tetragonal EuSrGe4 [I-4m2] by r2SCAN meta-GGA (remark: another spin order may be lower) → magnetic moment 6.82 μB per formula unit
NaGdTiO4 [P4/nmm] by r2SCAN meta-GGA → net moment 0.00 μB per formula unit
monoclinic chromium(III) tantalate [P2/c] by r2SCAN+U → net moment 0.00 μB/formula unit
trigonal SbS2 [P-3m1] by r2SCAN+rVV10 → net moment 0.00 μB/formula unit
Ca3Al2Ge3O12 [Ia-3d] by r2SCAN meta-GGA → total magnetic moment per formula unit 0.00 μB
stannite CoCu2SiS4 by HSEsol → magnetic moment per formula unit 0.00 μB
Ra3Bi2O6 [I4/mmm] by r2SCAN meta-GGA → magnetic moment 0.00 μB/formula unit
rhombohedral MnPbZnMgO6 [R3] by DFT-LDA (remark: another spin order may be lower) → total spin moment per formula unit 3.0 μB
SrVOF5 [P1] by r2SCAN+rVV10 → total spin moment 0.00 μB/formula unit
triclinic K11InP4O16 [P1] by r2SCAN+rVV10 → magnetic moment per formula unit 0.00 μB
MgMn2Si4O12 [C2] by r2SCAN+U → magnetic moment 0.00 μB per formula unit
tetragonal ZnPt6Rh [P4/mmm] by r2SCAN meta-GGA → net magnetic moment per formula unit 2.61 μB
monoclinic Ta2BiAg3Cs6Te12 [C2/c] by r2SCAN+rVV10 → net magnetic moment 0.00 μB/formula unit
orthorhombic Co12MoTaTi2 [Fmm2] by DFT (PBEsol) (remark: another spin order may be lower) → net moment 7.51 μB/formula unit
rhombohedral Mo2NbTe5I [R3m] by r2SCAN+rVV10 → magnetic moment 0.00 μB/formula unit
Ba3SrI8 [I4/mmm] by r2SCAN meta-GGA → magnetic moment 0.00 μB/formula unit
monoclinic Zn2CoW2O8 [C2/c] by PBE+U (remark: another spin order may be lower) → magnetic moment per formula unit 1.00 μB
trigonal GaMnIO6 [P-31c] by r2SCAN meta-GGA → total magnetic moment 0.00 μB per formula unit
monoclinic MoVSe4 [P21/m] by PBE+D3(BJ) (remark: another spin order may be lower) → magnetic moment per formula unit 0.60 μB
orthorhombic RuBaOF4 [Pbcm] by r2SCAN meta-GGA → total spin moment per formula unit 0.00 μB
monoclinic HgMg2BiNa7TeO12 [P2] by r2SCAN meta-GGA → net moment per formula unit 0.00 μB
Cu3Au-type PtMn3 by DFT (PBE) → total magnetic moment 1.46 μB/formula unit
cubic Mn4Zn3CaO12 [Im-3] by r2SCAN meta-GGA (remark: other calculations of this phase find no net moment) → magnetic moment per formula unit 12.0 μB
tetragonal magnesium metaborate [I41/acd] by r2SCAN meta-GGA → total magnetic moment per formula unit 0.00 μB
rhombohedral Re2NiSr4O12 [R-3m] by r2SCAN meta-GGA (remark: the magnetic order is undecided) → magnetic moment 0.00 μB/formula unit
tetragonal lanthanum sesquichloride [I4/mmm] by r2SCAN+rVV10 (remark: the magnetic order is undecided) → magnetic moment 0.76 μB per formula unit
trigonal V5Nb [P-3m1] by r2SCAN meta-GGA → total magnetic moment 0.00 μB per formula unit
hexagonal BiIn2Ni3 [P6/mmm] by r2SCAN meta-GGA → total magnetic moment 0.00 μB per formula unit
orthorhombic Pt2CuO3 [Cccm] by r2SCAN meta-GGA → total spin moment 0.00 μB per formula unit
cubic In2Rh3Hf2 [Pn-3m] by r2SCAN meta-GGA → magnetic moment 0.00 μB per formula unit
tetragonal Co8Nb3Ti [P-4m2] by optB88-vdW → total spin moment 0.03 μB/formula unit
La2ScIn [P4/mmm] by r2SCAN meta-GGA → total spin moment 0.00 μB per formula unit